compound, symmetry, method, remark, result
VPt₄, I4/m, GGA-PBEsol, -, cell volume 145.3 Å³; number of formula units Z 2; volume per atom 14.53 Å³
SrMgSe2, R3m, GGA-PBEsol, -, volume of the conventional unit cell (hexagonal axes) 295.9 Å³; number of atoms in the cell 12
Hf₃Sn, P6₃/mmc, HSE03, -, unit cell volume 173.4 Å³; number of formula units Z 2; volume per atom 21.67 Å³
Ti2Ni4AlGa, P4/mmm, GGA-PBEsol, -, volume of the unit cell 99.86 Å³; number of formula units Z 1
CsPbI3, Pm-3m, BLYP, -, unit cell volume (Z = 1) 283.8 Å³
ThB₂C, R3̄m, GGA-PBEsol, -, conventional cell volume (hexagonal axes) 435.3 Å³; number of atoms in the cell 36; volume per atom 12.09 Å³
LaTlSeTe, P6̄m2, PET-MAD-S 1.6 (machine-learned potential), -, volume of the conventional unit cell (Z = 2) 283.9 Å³
MoFeIr₂, Pmmm, SevenNet-0 (machine-learned potential), not the ground state, unit cell volume (4 atoms) 56.80 Å³
Nb₄ZnSi, P4/mcc, r²SCAN, -, cell volume V (12 atoms) 197.9 Å³; volume per atom 16.49 Å³
Rb₁₆K₁₆NaO₈Cl₁₅, P2, r2SCAN+rVV10, -, unit cell volume (56 atoms) 1725 Å³
Ni2Ag2In5Bi, P3m1, r²SCAN, -, unit cell volume (10 atoms) 211.9 Å³
NbS2, Pa-3, optPBE-vdW, -, conventional cell volume 229.6 Å³; number of atoms in the cell 12
AuCu2Li, I-4m2, HSE, -, unit cell volume (Z = 2) 108.7 Å³
Au₃GaSb₂, I4/mmm, GGA-PBEsol, -, cell volume V (12 atoms) 260.5 Å³
Ba2SrO3, Immm, r²SCAN, -, unit cell volume 238.8 Å³; number of atoms in the cell 12
Ga4B2N3As3, Cm, GGA-PBEsol, -, volume of the conventional unit cell (Z = 2) 348.4 Å³
MoSSe, P-3m1, optB88-vdW, -, volume of the conventional unit cell 120.0 Å³; number of atoms in the cell 6; volume per atom 20.00 Å³
Tl₄ZrS₄, P4̄2₁c, r²SCAN, -, conventional cell volume 573.3 Å³; number of formula units Z 2
Bi₂Cu₂O₂SeS, P4mm, r²SCAN, -, volume of the conventional unit cell (8 atoms) 133.7 Å³; volume per atom 16.71 Å³
Sc₄Ru₃Pd, I4/mmm, r²SCAN, -, cell volume 533.0 Å³; number of atoms in the cell 32
InGaAl₂O₆, C2/c, r²SCAN, -, unit-cell volume (40 atoms) 463.2 Å³
Cs₂SnClI₅, I4mm, PW91, -, volume of the conventional unit cell (Z = 2) 771.0 Å³
Ga₂SbCl, P6̄m2, DFT-LDA, -, unit-cell volume (Z = 2) 206.5 Å³
PdSe, R3̄m, vdW-DF3-opt2, -, "unit cell volume (hexagonal axes, 12 atoms) 233.3 Å³; volume per atom 19.44 Å³"
Mg4Pb3S6Se, R3m, r²SCAN, -, unit cell volume (hexagonal axes) 1165 Å³; number of atoms in the cell 42
chalcopyrite ZnGeAs₂, -, r²SCAN, -, cell volume V (Z = 4) 360.5 Å³
Dy₂Hg₂Sn, P4/mbm, r²SCAN, -, cell volume 253.1 Å³; number of formula units Z 2
PdAg₂Ga, Fmmm, r²SCAN, -, unit cell volume 518.5 Å³; number of atoms in the cell 32
YPd₃, P6₃/mmc, r²SCAN, -, volume of the unit cell 138.6 Å³; number of atoms in the cell 8
BaNdCuS₃, Cmcm, GGA-PBE, -, cell volume V 592.1 Å³; number of atoms in the cell 24
Eu2ZnCu3Ga4, Cm, r²SCAN, -, volume of the unit cell 728.9 Å³; number of formula units Z 4; volume per atom 18.22 Å³
Rb₁₂Th₆Se₁₉, P1, r2SCAN+rVV10, -, volume of the unit cell 1261 Å³; number of atoms in the cell 37